First-principles data

| crystal | space group | method | cell volume (8 atoms) [Å³] |
|---|---|---|---|
| ordered Mg0.5Zn0.5O | P3m1 | r2SCAN | 94.63 |